First-principles data

K2FeIO6 (Fm-3m) by r2SCAN+SOC → magnetic anisotropy constant -0.31 MJ/m³, magnetic anisotropy energy -0.23 meV per magnetic atom
MgCoSb (R-3m) by r2SCAN+SOC → magnetic anisotropy constant -1.58 MJ/m³, magnetic anisotropy energy -0.53 meV per magnetic atom
MnCo2 intermetallic (P-3m1) by r2SCAN+SOC → magnetic anisotropy constant 1.85 MJ/m³, magnetic anisotropy energy 0.14 meV per magnetic atom, magnetic anisotropy field 2.0 T, magnetic hardness parameter 0.64, bound on the energy product 1117 kJ/m³, spin magnetisation 2.37 T
CaFeRuGe2 (calcium iron ruthenium germanide) (I-4m2) by r2SCAN+SOC → magnetic anisotropy constant 0.66 MJ/m³, magnetic anisotropy energy 0.36 meV per magnetic atom, magnetic anisotropy field 4.9 T, magnetic hardness parameter 2.70, bound on the energy product 23 kJ/m³, spin magnetisation 0.34 T
KNa2HfF8 (P2/m) by r2SCAN+SOC → magnetic anisotropy constant 0.014 MJ/m³, magnetic anisotropy energy 0.0082 meV per magnetic atom
FeAl2 intermetallic (Cmcm) by r2SCAN+SOC → magnetic anisotropy constant 0.20 MJ/m³, magnetic anisotropy energy 0.050 meV per magnetic atom, magnetic hardness parameter 1.06, bound on the energy product 45 kJ/m³, spin magnetisation 0.48 T
Co2MnO6 (P-1) by r2SCAN+SOC → magnetic anisotropy constant 0.23 MJ/m³, magnetic anisotropy energy 0.043 meV per magnetic atom
CaMnTe2 (calcium manganese telluride) (P-3m1) by r2SCAN+SOC → magnetic anisotropy constant 0.075 MJ/m³, magnetic anisotropy energy 0.053 meV per magnetic atom
Mg2VPt9 intermetallic (P4/mmm) by r2SCAN+SOC → magnetic anisotropy constant -0.27 MJ/m³, magnetic anisotropy energy -0.31 meV per magnetic atom
Co2Rh7 (P-31m) by r2SCAN+SOC → magnetic anisotropy constant 0.98 MJ/m³, magnetic anisotropy energy 0.37 meV per magnetic atom
VFeCoRu intermetallic (Pmmm) by r2SCAN+SOC → magnetic anisotropy constant 0.73 MJ/m³, magnetic anisotropy energy 0.12 meV per magnetic atom, magnetic anisotropy field 1.4 T, magnetic hardness parameter 0.74, bound on the energy product 331 kJ/m³, spin magnetisation 1.29 T
Mn2Rh3Sn intermetallic (Cmmm) by r2SCAN+SOC → magnetic anisotropy constant 0.24 MJ/m³, magnetic anisotropy energy 0.066 meV per magnetic atom, magnetic anisotropy field 0.49 T, magnetic hardness parameter 0.45, bound on the energy product 286 kJ/m³, spin magnetisation 1.22 T
V4Ru5In intermetallic (P4/mmm) by r2SCAN+SOC → magnetic anisotropy constant 0.22 MJ/m³, magnetic anisotropy energy 0.049 meV per magnetic atom, spin magnetisation 0.17 T
Ra2MnThO6 (radium manganese thorium oxide) (Fm-3m) by r2SCAN+SOC → magnetic anisotropy constant -0.049 MJ/m³, magnetic anisotropy energy -0.047 meV per magnetic atom
Fe2Co3Ni2 intermetallic (C2/m) by r2SCAN+SOC → magnetic anisotropy constant 0.98 MJ/m³, magnetic anisotropy energy 0.068 meV per magnetic atom, magnetic anisotropy field 1.3 T, magnetic hardness parameter 0.59, bound on the energy product 703 kJ/m³, spin magnetisation 1.88 T
MgCrAu6 intermetallic (P4/mmm) by r2SCAN+SOC → magnetic anisotropy constant 0.48 MJ/m³, magnetic anisotropy energy 0.41 meV per magnetic atom, magnetic anisotropy field 3.1 T, magnetic hardness parameter 2.03, bound on the energy product 29 kJ/m³, spin magnetisation 0.38 T
MnSn3Br8 (manganese tin bromide) (R-3m) by r2SCAN+SOC → magnetic anisotropy constant 0.0017 MJ/m³, magnetic anisotropy energy 0.0041 meV per magnetic atom
SrCo4O8 (strontium cobalt oxide) (C2/m) by r2SCAN+SOC → magnetic anisotropy constant 0.0035 MJ/m³, magnetic anisotropy energy 0.0018 meV per magnetic atom
Ni2PdPt (P4/mmm) by r2SCAN+SOC → magnetic anisotropy constant -4.26 MJ/m³, spin magnetisation 0.57 T
FeIr4Zn2Ge (P4/mmm) by r2SCAN+SOC → magnetic anisotropy constant -3.05 MJ/m³, magnetic anisotropy energy -2.1 meV per magnetic atom, spin magnetisation 0.48 T
V2PtGe (vanadium platinum germanide) (P4/mmm) by r2SCAN+SOC → magnetic anisotropy constant -2.13 MJ/m³, magnetic anisotropy energy -0.38 meV per magnetic atom
TaMnB4 (tantalum manganese boride) (P6/mmm) by r2SCAN+SOC → magnetic anisotropy constant -1.71 MJ/m³, magnetic anisotropy energy -0.55 meV per magnetic atom, spin magnetisation 0.66 T
CaCo4P2 (P42/mnm) by r2SCAN+SOC → magnetic anisotropy constant 1.47 MJ/m³, magnetic anisotropy energy 0.20 meV per magnetic atom
Fe2Al (Immm) by r2SCAN+SOC → magnetic anisotropy constant 0.46 MJ/m³, magnetic anisotropy energy 0.054 meV per magnetic atom, magnetic anisotropy field 0.75 T, magnetic hardness parameter 0.49, bound on the energy product 476 kJ/m³, spin magnetisation 1.55 T